Calculated properties

| compound | symmetry | system | method | remark | result |
|---|---|---|---|---|---|
| Cd2Zn6S5Te3 | P3m1 | Cu substituting for Zn (site 5 of 6), 1 in 18 | BEEF-vdW | doubtful | total magnetization of the cell 0.223 μB; largest atomic spin magnetic moment 0.037 μB |
| 3R-gallium monoselenide | - | Zr atom occupying a Ga lattice site (Zr_Ga) (site 1 of 2), substitution level 1/14 | DD-r2SCANH | - | total magnetization of the cell 1 μB; largest atomic spin magnetic moment 0.497 μB |
| MnCa2SbO6 | C2/m | As atom occupying a Sb lattice site (As_Sb), substitution level 1/4 | r2SCAN | not the ground state | total magnetization of the cell 16 μB; largest atomic spin magnetic moment 3.422 μB |
| Al2GaSc4N7 | Cm | neutral missing Sc atom (v_Sc) (site 1 of 4), 28-atom simulation cell | r2SCAN | doubtful: the moment doesn't fit the electron count, so bands are partly filled on this k-mesh | total magnetization of the cell 2.381 μB; largest atomic spin magnetic moment 0.403 μB |
| BaH4O3 | Pmc21 | neutral H vacancy (site 3 of 3), 32-atom cell | vdW-DF | - | total magnetization of the cell 1 μB; largest atomic spin magnetic moment 0.590 μB |
| germanium disulphide (GeS2) | Fdd2 | Bi atom occupying a Ge lattice site (Bi_Ge) (site 1 of 2), substitution level 1/12 | r2SCAN | - | total magnetization of the cell 1 μB; largest atomic spin magnetic moment 0.229 μB |
| rhombohedral perovskite potassium metaniobate | - | Se atom occupying a Nb lattice site (Se_Nb), substitution level 1/9 | N12 | - | total magnetization of the cell 1 μB; largest atomic spin magnetic moment 0.183 μB |
| manganese mononitride (MnN) | I4/mmm | Ga atom occupying a Mn lattice site (Ga_Mn), substitution level 1/16 | HSE06 | - | total magnetization of the cell 3.411 μB; largest atomic spin magnetic moment 3.792 μB |
| LiNaH2S2 | C2 | As atom occupying a S lattice site (As_S), substitution level 1/8 | PBEsol | - | total magnetization of the cell 1 μB |